DFT results

Calculations on Zr₂PdAl₃ (R3̄m) with rev-vdW-DF2 yield a volume of the conventional unit cell (hexagonal axes, 18 atoms) of 311.7 Å³ and a volume per atom of 17.31 Å³. Calculations on ordered Ga₀.₅Al₀.₅N (P3m1) with SevenNet-0 (machine-learned potential) yield a volume of the conventional unit cell (12 atoms) of 134.0 Å³ and a volume per atom of 11.16 Å³. With Stillinger-Weber (force field), we obtain for HgZn₄Se₂S₂Te (Pm) a volume of the conventional unit cell of 472.3 Å³, a number of formula units Z of 2 and a volume per atom of 23.62 Å³. Calculations on cooperite (PtS) with WC yield a volume of the conventional unit cell (4 atoms) of 73.68 Å³. Calculations on AuPTeI (Pmc2₁) with optB88-vdW yield a volume of the conventional unit cell (8 atoms) of 226.4 Å³. With HSE06, we obtain for YAuSe2 (C2/m) a volume of the conventional unit cell (Z = 2) of 244.3 Å³. Calculations on Y4ZnSb (F-43m) with r²SCAN yield a volume of the conventional unit cell (96 atoms) of 2689 Å³. With PBEsol, we obtain for B5N2P3 (Imm2) a volume of the conventional unit cell of 182.0 Å³ and a number of atoms in the cell of 20. With r²SCAN+D3(BJ)-ATM, we obtain for SbI₃Cl₈ (P1̄) a volume of the conventional unit cell (12 atoms) of 384.1 Å³ and a volume per atom of 32.01 Å³. Calculations on Cr₂RuS₅ (C2/c) with r²SCAN+rVV10 yield a volume of the conventional unit cell (32 atoms) of 497.0 Å³. Calculations on D022 TaAl₃ with r²SCAN+rVV10 yield a volume of the conventional unit cell (8 atoms) of 124.5 Å³. With r²SCAN, we obtain for CsHfAsSe (P2₁/m) a volume of the conventional unit cell of 231.0 Å³ and a number of formula units Z of 2. Calculations on Mg6AsPN2 (Pmn21) with r²SCAN+rVV10 yield a volume of the conventional unit cell of 291.4 Å³ and a number of formula units Z of 2. Calculations on SrPd4Al6 (P-6m2) with r²SCAN yield a volume of the conventional unit cell of 189.0 Å³ and a number of formula units Z of 1. Calculations on Nd2Mg (Cmcm) with r²SCAN+rVV10 yield a volume of the conventional unit cell (Z = 4) of 375.8 Å³. With PBE, we obtain for In₂GaAlSe₆ (R3) a volume of the conventional unit cell (hexagonal axes) of 742.8 Å³ and a number of formula units Z of 3. Calculations on HgReO₃ (P1̄) with r²SCAN+rVV10 yield a volume of the conventional unit cell of 137.3 Å³ and a number of atoms in the cell of 10. Calculations on Li₆AcSb₃ (R3̄m) with r²SCAN+rVV10 yield a volume of the conventional unit cell (hexagonal axes, Z = 3) of 647.1 Å³ and a volume per atom of 21.57 Å³. Calculations on Li₂MgSiSe₄ (P2₁/c) with r²SCAN+rVV10 yield a volume of the conventional unit cell of 770.9 Å³ and a number of formula units Z of 4. Calculations on Ni₃In₂ (P3̄m1) with PBEsol yield a volume of the conventional unit cell (Z = 1) of 75.94 Å³. Calculations on La₂Ga₂P₂SbAs (Pmm2) with SevenNet-0 (machine-learned potential) yield a volume of the conventional unit cell of 245.0 Å³ and a number of atoms in the cell of 8. With HSE06, we obtain for CoPtCu (Imm2) a volume of the conventional unit cell of 80.98 Å³, a number of formula units Z of 2 and a volume per atom of 13.50 Å³. Calculations on InLiO (P4/mmm) with PBEsol yield a volume of the conventional unit cell of 39.64 Å³ and a number of formula units Z of 1. With r²SCAN, we obtain for NaBa₂Fe₂N₃ (C2/c) a volume of the conventional unit cell of 580.4 Å³ and a number of formula units Z of 4. Calculations on NbTiS₄ (P1̄) with HSE06+D3(BJ) yield a volume of the conventional unit cell (Z = 1) of 106.2 Å³. With r²SCAN, we obtain for W₂RhZn (Pmma) a volume of the conventional unit cell (80 atoms) of 1182 Å³ and a volume per atom of 14.77 Å³. With MACE-MPA-0 (machine-learned potential), we obtain for LaMnGa₂ (P4/mmm) a volume of the conventional unit cell (4 atoms) of 80.72 Å³. Calculations on NaAgO₂ (C2/m) with r²SCAN+rVV10 yield a volume of the conventional unit cell of 100.9 Å³, a number of atoms in the cell of 8 and a volume per atom of 12.61 Å³. With PBEsol, we obtain for Sn7Se2Te5 (C2/m) a volume of the conventional unit cell of 830.2 Å³ and a number of formula units Z of 2. With HSE06, we obtain for Tl₂SnO₃ (Pnma) a volume of the conventional unit cell (Z = 4) of 432.0 Å³ and a volume per atom of 18.00 Å³. Calculations on YFeO₃ (Pm3̄m) with PBE+U (remark: doubtful) yield a volume of the conventional unit cell (Z = 1) of 59.20 Å³. Calculations on Ti₂NbMoC₄ (R3m) with PBE yield a volume of the conventional unit cell (hexagonal axes) of 252.1 Å³, a number of formula units Z of 3 and a volume per atom of 10.50 Å³.